crystal & symmetry & case & method & remark & result \\
\hline
LaMnCoSn2 & P4/nmm & - & r2SCAN & - & magnetic moment per atom 0.00 μB/atom \\
Sr3SiO & Imma & - & HSE06+SOC & - & Seebeck coefficient at zero doping and T = 300 K -28 μV/K; Seebeck coefficient at zero doping and T = 600 K 7 μV/K; Seebeck coefficient at zero doping and T = 900 K 15 μV/K \\
film of Pb3La on a-Al2O3 & - & - & r2SCAN & a learned potential made the glass & electrode work function (WF) after interface cleavage 3.064 eV; unrelaxed interfacial separation energy per unit area 1.044 J m⁻² \\
a-HfO2/1L MoSe2 gate stack & - & - & r2SCAN & a learned potential made the glass; this method failed its lab check & ρ (insulator) 8.912 g/cm3; insulator ε∞ 4.128 \\
RuNi3GeSi3 & R3 & - & r2SCAN & - & density of states within about 0.2 eV of the Fermi energy 0.332 states/eV per atom \\
Y2(CN2)3 & C2/m & Hf on Y's site & r²SCAN with HSE06 band edges & further charges may be stable & (1+/1−) thermodynamic transition level above the valence band edge 3.42 eV; (1+/1−) thermodynamic transition level below the conduction band edge 0.15 eV \\
CaB4S7 & Pmn2_1 & Li_{Ca} center & r²SCAN with HSE06 band edges & further charges may be stable & number of unpaired electrons per defect of charge 0 1; number of unpaired electrons per defect of charge -1 0.00 \\
Ba2SrSeO6 & Fm-3m & electrons as charge carriers & r²SCAN+SOC & - & Seebeck coefficient α for a doping density of 1e+18/cm³ at 900 K -626 μV/K; Seebeck coefficient α for a doping density of 1e+19/cm³ at 900 K -430 μV/K; Seebeck coefficient α for a doping density of 1e+20/cm³ at 900 K -252 μV/K; Seebeck coefficient α for a doping density of 1e+21/cm³ at 900 K -122 μV/K \\